Simulation summary

We ran HSEsol on tetragonal MnSn2 in I4/mcm and found that its unit cell volume (Z = 4) is 257.6 Å³.

We ran mBEEF on tetragonal Pt2HfGe2 in I4/mmm and found that its unit cell volume (Z = 2) is 167.5 Å³ and its volume per atom is 16.75 Å³.

We ran DFT-PBEsol on rhombohedral MgIn2P2 in R-3m and found that its conventional cell volume (hexagonal axes, Z = 3) is 336.2 Å³.

When SnSb2P2I2 in R3m is calculated with DFT-PBE, the unit cell volume (hexagonal axes, Z = 3) is 609.2 Å³.

When rhombohedral WS2 is calculated with PBE+D3(BJ), the unit cell volume (hexagonal axes, 9 atoms) is 156.5 Å³.

When orthorhombic Pd3Pt9Al4 in Amm2 is calculated with DFT-PBEsol, the unit cell volume (32 atoms) is 462.4 Å³.

We ran SevenNet-0+D3(BJ) (machine-learned potential) on tetragonal SrYF5 in P4/mmm and found that its cell volume is 92.94 Å³, its number of atoms in the cell is 7 and its volume per atom is 13.28 Å³.

We ran DFT-PBE on BaCu2As2 in I4/mmm and found that its volume of the conventional unit cell is 210.2 Å³ and its number of formula units Z is 2.

We ran MACE-MPA-0 (machine-learned potential) on orthorhombic ScNbO4 in Cmc21 and found that its unit cell volume (Z = 4) is 317.5 Å³.

We ran r2SCAN+U on rhombohedral La3Cu28ScO48 in R3 and found that its unit cell volume (hexagonal axes, 240 atoms) is 2309 Å³ and its volume per atom is 9.620 Å³.

We ran DFT-PBE on Co2Cu2Al in I4/mmm and found that its conventional cell volume (10 atoms) is 116.5 Å³.

When trigonal CsTlSnBr6 in P312 is calculated with r2SCAN+rVV10, the cell volume (9 atoms) is 377.8 Å³.